DFT results

We ran r2SCAN+rVV10 on MgGa2Br8 (C2/c) and found that its E_above_hull is 0.0 meV/atom, its atomisation energy per atom is 2.93 eV per atom and its ρ is 4.01 g/cm³.
Experiment gives SrCO3 (strontianite, Pnma) a formation enthalpy of -1216 kJ/mol, or -2.5214 eV/atom (298.15 K). When SrCO3 (C2/c) is calculated with r2SCAN meta-GGA, the formation enthalpy is -2.41 eV per atom.